First-principles data

Within r²SCAN+rVV10, Ge2 Sb1 Sr2 (space group P4/mbm, tetragonal) is found to have a heat of formation of -0.70 eV atom⁻¹. Within r²SCAN, TiTa6Mo5 (space group Cmmm) is found to have a heat of formation of -0.15 eV atom⁻¹. Br2 Cd2 Sb1 (space group P21/c, monoclinic) was studied in r²SCAN+D4, where its heat of formation equals -0.63 eV atom⁻¹. Se6 Te1 V2 (space group P-31m, trigonal) was studied in LAK (remark: doubtful: it includes the strain energy of another functional's geometry), where its heat of formation equals -0.39 eV atom⁻¹. Tl2SiSeS2 (space group P-1) was studied in r²SCAN+rVV10, where its heat of formation equals -0.65 eV atom⁻¹. Cu1 Ta1 Zn1 (space group I4mm, tetragonal) was studied in r²SCAN, where its heat of formation equals -0.03 eV atom⁻¹. Within GGA-PBEsol, Al4 As3 Ga2 P3 (space group Pmm2, orthorhombic) is found to have a heat of formation of -0.45 eV atom⁻¹. vacancy-ordered double perovskite Rb2TeBr6 (space group Fm-3m, cubic) was studied in r²SCAN+rVV10, where its heat of formation equals -1.19 eV atom⁻¹.